* hexagonal Pd<sub>2</sub>Si(0001)/6H SiC(0001)B stack: r2SCAN+rVV10 with HSE06 band edges (remark: this method failed a lab check: a barrier's change between two metals on one substrate) Schottky barrier to the conduction band 1.60 eV, Schottky barrier to the valence band 1.31 eV
* trigonal Co<sub>2</sub>AlSi<sub>2</sub>(11-20)/cubic BP(110) stack: r2SCAN+rVV10 with HSE06 band edges (remark: this method failed a lab check: a barrier's change between two metals on one substrate) Schottky barrier to the conduction band 1.23 eV, Schottky barrier to the valence band 0.721 eV
* AlN(0001) with an YCu<sub>5</sub> overlayer: r2SCAN with HSE06 band edges (remark: this method failed its lab check) Schottky barrier to the conduction band 2.82 eV, Schottky barrier to the valence band 2.79 eV
* WGe2 on CdS(0001): r2SCAN with HSE06 band edges (remark: this method failed a lab check: a barrier's change between two contacts on one III–V crystal; this method failed a lab check: a barrier's change between two nitrides or other such compounds on Si or Ge) Schottky barrier to the conduction band 0.0546 eV, Schottky barrier to the valence band 2.11 eV
* hexagonal AuSn(0001)/cubic ZnS(110) stack: r2SCAN+rVV10 with HSE06 band edges (remark: this method failed a lab check: a barrier's change between two metals on one substrate) Schottky barrier to the conduction band 1.65 eV, Schottky barrier to the valence band 1.75 eV
* Fm-3m Rh(111) on C2/m GaTe(20-1): r2SCAN+rVV10 with HSE06 band edges (remark: this method failed a lab check: a barrier's change between two metals on one substrate) Schottky barrier to the conduction band 0.871 eV, Schottky barrier to the valence band 0.779 eV
* tetragonal TiAl(101)/HfO<sub>2</sub>(011) [Pbca] stack: r2SCAN+rVV10 with HSE06 band edges (remark: this method failed a lab check: a barrier's change between two metals on one substrate) Schottky barrier to the conduction band 1.30 eV, Schottky barrier to the valence band 4.71 eV
* ZnO(0001) with an Y<sub>5</sub>Si<sub>3</sub> overlayer: r2SCAN with HSE06 band edges (remark: this method failed its lab check) Schottky barrier to the conduction band -0.23 eV, Schottky barrier to the valence band 2.73 eV
* AlSb(110) with a TiPt<sub>8</sub> overlayer: r2SCAN with HSE06 band edges (remark: this method failed its lab check) Schottky barrier to the conduction band 1.06 eV, Schottky barrier to the valence band 0.51 eV
* fcc Cu(111)/monoclinic Y<sub>2</sub>Si<sub>2</sub>O<sub>7</sub>(110) stack: r2SCAN+rVV10 with HSE06 band edges (remark: this method failed a lab check: a barrier's change between two metals on one substrate) Schottky barrier to the conduction band 2.47 eV, Schottky barrier to the valence band 4.14 eV
* AlGaN<sub>2</sub>(10-10) with a W overlayer: r2SCAN with HSE06 band edges (remark: this method failed its lab check) Schottky barrier to the conduction band 1.84 eV, Schottky barrier to the valence band 2.35 eV
* orthorhombic PtGe(001)/SiC(110) [F-43m] stack: r2SCAN+rVV10 with HSE06 band edges (remark: this method failed a lab check: a barrier's change between two metals on one substrate) Schottky barrier to the conduction band 0.88 eV, Schottky barrier to the valence band 1.35 eV